Calculated properties

When GdKSe3Zn (Cmcm) is calculated with r2SCAN+rVV10, the mean field temperature is 8.0 K, the Curie Weiss temperature is -8.0 K, the magnon bandwidth is 0.59 meV and the fastest magnon speed is 0.34 km/s.
We ran r²SCAN on La3Au4Al4 (Immm) and found that its interband ε2 (3 eV) is 7.4 and its interband ε2 (5 eV) is 8.7.
When Pd9Pt2Rh (P4/mmm) is calculated with r²SCAN, the electrons per atom (filled shells, Rh 4d) is 8.1, the band centre from the Fermi level (filled shells, Rh 4d) is -2.46 eV, the electrons per atom (filled shells, Pd 4d) is 9.2, the band centre from the Fermi level (filled shells, Pd 4d) is -2.76 eV, the electrons per atom (filled shells, Pt 5d) is 9.0 and the band centre from the Fermi level (filled shells, Pt 5d) is -2.93 eV.
We ran r2SCAN+U shifted to the HSE06 gap on PbMo3(BO3)4 (C2) and found that its refractive index at long wavelengths is 2.11, its electronic permittivity is 4.46, its refractive index at 589 nm is 2.09, its birefringence at long wavelengths is 0.115, its birefringence at 589 nm is 0.122 and its onset of direct absorption at 1 per μm is 1.09 eV.
We ran r²SCAN on a defect pair of Zr substituting for Hf and Mg substituting for Hf (ZrHf–MgHf) in ferroelectric orthorhombic hafnia (remark: the host may rearrange around Mg_Hf–Zr_Hf(+1); the host may rearrange around Mg_Hf(+1)) and found that its binding energy (positive if they attract) (Mg_Hf(+1) + Zr_Hf(0) → Mg_Hf–Zr_Hf(+1)) is 0.45 eV.
When InRu2Y3 (P4/mmm) (+2% strain applied along the [100] axis) is calculated with PET-MAD-S 1.6 (machine-learned potential), the energy relative to the unstrained cell is 4.094 meV/atom and the uniaxial stress, positive in tension is 2.923 GPa.
When the (010) surface of TaW3 (Immm) (9.0 Å film) is calculated with LDA (remark: doubtful: it includes the strain energy of another functional's geometry), the surface energy is 3.64 J/m².
We ran HSE06 on AgNO4Rb2 (Pca21) and found that its theoretical least direct gap is 2.19 eV.
When tungsten-zirconium metallic glass (60 at.% W and 40 at.% Zr) is calculated with r²SCAN (remark: a learned potential made the glass; this method failed its lab check), the total thermal conductivity (100 K) is 2.03 W/(m K), the total thermal conductivity (150 K) is 2.89 W/(m K), the total thermal conductivity (200 K) is 3.72 W/(m K), the total thermal conductivity (250 K) is 4.55 W/(m K), the total thermal conductivity (400 K) is 7.08 W/(m K) and the total thermal conductivity (500 K) is 8.79 W/(m K).
When electrons in the conduction band of Ag2CdS2Se2Sn (Fmm2) is calculated with r2SCAN with spin–orbit coupling (remark: The undoped crystal's own electrons and holes change the coefficient by 10 μV/K or more up to 10¹⁸ per cm³ at 600 K and up to 10¹⁹ at 900 K, and the second set's often at heavier doping and lower temperature too. Those values hang on the gap, and on giving electrons and holes the same relaxation time. r2SCAN usually makes a gap too narrow. HSE06 gives these bands a gap of 0.91 eV), the Seebeck coefficient at 300 K (doping 1e+18 per cm³) is -195 μV/K, the Seebeck coefficient at 300 K (doping 1e+19 per cm³) is -68 μV/K and the Seebeck coefficient at 300 K (doping 1e+20 per cm³) is -24 μV/K.
We ran HSE06 with spin–orbit coupling on electrons in the conduction band of NASICON-type O24P6PbTi4 (remark: The electrons are so heavy that they may hop rather than move in bands, which the calculation assumes) and found that its Seebeck coefficient at 900 K (doping 1e+18 per cm³) is -909 μV/K, its Seebeck coefficient at 900 K (doping 1e+19 per cm³) is -710 μV/K, its Seebeck coefficient at 900 K (doping 1e+20 per cm³) is -512 μV/K and its Seebeck coefficient at 900 K (doping 1e+21 per cm³) is -313 μV/K.
We ran r2SCAN+rVV10 with HSE06 band edges on a native K interstitial (K(i)) in potassium lanthanum sulfide (KLaS2) (R-3m) (defect formation energy minimized over growth conditions) and found that its formation energy with Fermi level at valence band top (charge +1) is -1.47 eV and its formation energy with Fermi level at valence band top (charge 0) is 1.94 eV.
We ran HSE06 on akimotoite (magnesium metasilicate) (under biaxial strain of -1.5% in the (11-20) plane) and found that its theoretical smallest direct gap is 8.502 eV, its median energy of the optical transitions is 15.87 eV, its energy relative to the unstrained cell is 5.944 meV/atom and its mean in-plane stress, positive in tension is -7.045 GPa. Experiment gives unstrained MgSiO3 (enstatite, Pbca) a band gap of 8.8 eV (300 K, normal-incidence specular reflectance).
When the cubic PdSb2(100)/cubic MgO(100) interface is calculated with r2SCAN+rVV10, the shortest distance across is 3.12 Å and the interface dipole is 0.24 eV.
We ran r²SCAN on the Fe6GaGe(001) surface (P4/mmm) (FeGe termination above 2 Fe) and found that its work function is 4.51 eV.
When Al2NZr (Cmmm) (using the ZrTi2N cell parameters) is calculated with HSE03, the density of states within about 0.2 eV of the Fermi level is 0.414 states/eV per atom and the mean Fermi velocity is 5.937 10⁵ m/s.